Calculated properties

La3Pd2Cu4 in C2/m by r2SCAN meta-GGA => Drude plasma frequency 4.03 eV, root mean square (RMS) electron velocity on the Fermi surface 4.39 ×10⁵ m/s, bulk resistivity × electron mean free path 14.5 ×10⁻¹⁶ Ω m², minimum plasma frequency 3.41 eV, highest plasma frequency ωp in any direction 4.35 eV, electrical resistivity times electron mean free path (ρ·λ) for transport along the best axis 12.5 ×10⁻¹⁶ Ω m²
La2NiAg in P21/m by r2SCAN meta-GGA => Drude plasma frequency 3.33 eV, root mean square (RMS) electron velocity on the Fermi surface 3.58 ×10⁵ m/s, bulk resistivity × electron mean free path 17.1 ×10⁻¹⁶ Ω m², minimum plasma frequency 2.68 eV, highest plasma frequency ωp in any direction 4.04 eV, electrical resistivity times electron mean free path (ρ·λ) for transport along the best axis 11.8 ×10⁻¹⁶ Ω m²